Calculated properties

According to r²SCAN, BaOs2B2 in I4/mmm has a unit-cell volume of 184.1 Å³, a number of atoms in the cell of 10 and a volume per atom of 18.41 Å³.
At the RPBE level, GeZn2O3 in Cm shows a unit-cell volume (24 atoms) of 329.9 Å³ and a volume per atom of 13.74 Å³.
According to SevenNet-l3i5 (machine-learned potential), trigonal Ti$_{2}$NbCN$_{2}$ in P3m1, no. 156 has a unit-cell volume (Z = 1) of 61.62 Å³.
According to SevenNet-l3i5 (machine-learned potential), cubic perovskite LiBaF$_{3}$ has a unit-cell volume of 66.88 Å³ and a number of formula units Z of 1.
At the MS2 level, tetragonal MgCu$_{2}$TiTe$_{4}$ in I$\bar{4}$, no. 82 shows a unit-cell volume of 448.5 Å³, a number of atoms in the cell of 16 and a volume per atom of 28.03 Å³.
At the r²SCAN+rVV10 level, C27H18Br2 in C2 shows a unit-cell volume (Z = 2) of 1070 Å³.
According to r²SCAN+rVV10, monoclinic C$_{10}$H$_{18}$N$_{2}$NiO$_{8}$ in P2$_{1}$/c, no. 14 has a unit-cell volume of 693.4 Å³ and a number of atoms in the cell of 78.
According to r²SCAN, orthorhombic KCeCoS$_{3}$ in Cmcm, no. 63 has a unit-cell volume of 605.0 Å³ and a number of atoms in the cell of 24.
According to r²SCAN+rVV10, triclinic LiH$_{5}$TeO$_{6}$ in P1, no. 1 has a unit-cell volume (13 atoms) of 114.3 Å³.
According to PET-OMat-S (machine-learned potential), cubic AgNaVF$_{6}$ in F$\bar{4}$3m, no. 216 has a unit-cell volume (36 atoms) of 625.7 Å³.
According to r²SCAN+rVV10, tetragonal Cs$_{2}$AgPdBr$_{5}$ in P4/mmm, no. 123 has a unit-cell volume of 300.9 Å³, a number of formula units Z of 1 and a volume per atom of 33.43 Å³.
According to PBEsol, rock-salt RbF has a unit-cell volume of 176.5 Å³ and a number of formula units Z of 4.
According to PBE+D3(BJ), orthorhombic BaZrTe$_{6}$ in Amm2, no. 38 has a unit-cell volume of 486.4 Å³ and a number of atoms in the cell of 16.
According to LDA, WMo2Re in P4/mmm has a unit-cell volume of 59.68 Å³, a number of formula units Z of 1 and a volume per atom of 14.92 Å³.
According to PBE, CaZrIn3Sn3 in P4mm has a unit-cell volume of 202.3 Å³ and a number of atoms in the cell of 8.
According to MACE-MPA-0 (machine-learned potential), trigonal AcAgTeO$_{6}$ in P312, no. 149 has a unit-cell volume (Z = 1) of 140.1 Å³.
At the rMS-RPBEl level, cubic TaAg$_{2}$In in F$\bar{4}$3m, no. 216 shows a unit-cell volume of 293.8 Å³ and a number of atoms in the cell of 16.
According to r²SCAN, orthorhombic Ru$_{4}$Ga$_{3}$Ge in Pmmm, no. 47 has a unit-cell volume (8 atoms) of 107.9 Å³ and a volume per atom of 13.49 Å³.
At the PBEsol level, tetragonal Cd$_{2}$OTe in I$\bar{4}$2d, no. 122 shows a unit-cell volume of 372.0 Å³ and a number of formula units Z of 4.
At the optPBE-vdW level, monoclinic AuAgSb$_{4}$ in P2/m, no. 10 shows a unit-cell volume (6 atoms) of 158.1 Å³ and a volume per atom of 26.36 Å³.
According to r²SCAN+rVV10, InAlSb2 in R3m has a unit-cell volume (hexagonal axes) of 381.7 Å³ and a number of formula units Z of 3.
At the r²SCAN level, trigonal Ni$_{7}$Ge$_{2}$Si$_{2}$ in P3m1, no. 156 shows a unit-cell volume (11 atoms) of 128.9 Å³.
According to PBEsol, monoclinic Zn$_{2}$GeSiN$_{4}$ in P2$_{1}$, no. 4 has a unit-cell volume (16 atoms) of 172.6 Å³.
According to r²SCAN, triclinic Sc$_{2}$SbAsO$_{8}$ in P$\bar{1}$, no. 2 has a unit-cell volume (Z = 1) of 133.7 Å³.
At the r²SCAN level, BaCu3Al2 in Cmcm shows a unit-cell volume of 446.6 Å³ and a number of formula units Z of 4.
At the r²SCAN level, Ta2NiP in P21/m shows a unit-cell volume (Z = 2) of 113.9 Å³.
According to PBE, orthorhombic VTiGe$_{2}$ in Immm, no. 71 has a unit-cell volume of 123.0 Å³ and a number of atoms in the cell of 8.
At the PBEsol level, monoclinic CuAlSi$_{2}$O$_{6}$ in C2/c, no. 15 shows a unit-cell volume of 550.6 Å³ and a number of atoms in the cell of 40.
At the r²SCAN level, monoclinic NaGaP in C2/m, no. 12 shows a unit-cell volume of 256.1 Å³, a number of atoms in the cell of 12 and a volume per atom of 21.34 Å³.
According to HISS, alpha′-Ag3In in Pm-3m has a unit-cell volume (Z = 1) of 74.28 Å³.
At the rev-vdW-DF2 level, TlAs4O6F in P1 shows a unit-cell volume (Z = 1) of 222.1 Å³.
According to r²SCAN, trigonal Li$_{2}$Ti$_{4}$N$_{5}$ in P$\bar{3}$m1, no. 164 has a unit-cell volume of 117.2 Å³ and a number of atoms in the cell of 11.